Calculated properties

## Sc2AsS (space group R-3m)
r2SCAN with the coupling to phonons results
r2SCAN electronic specific heat coefficient γ, including any spin-orbit correction: 4.59 mJ/(mol K²)

## orthorhombic Y6Co2Ag (space group Immm)
DFT-r2SCAN results
average partial charge on yttrium by Bader partitioning: 1.08 e
average partial charge on cobalt by Bader partitioning: -2.10 e
average partial charge on silver by Bader partitioning: -2.27 e

## orthorhombic Bi3Sb (space group Pmm2)
r2SCAN+rVV10 results
V_zz(Sb): 4.64 ×10²¹ V/m²
quadrupole asymmetry parameter for antimony: 0.57
magnitude of the Sb quadrupole coupling constant: 61.0 MHz
highest nuclear quadrupole resonance frequency of antimony: 17.3 MHz

## monoclinic La2Zn2Ge (space group C2/m)
DFT-r2SCAN results
shortest Zn–Zn distance: 2.45 Å
nearest-neighbour Zn–Ge distance: 2.49 Å
nearest-neighbour La–Zn distance: 3.20 Å
nearest-neighbour La–Ge distance: 3.22 Å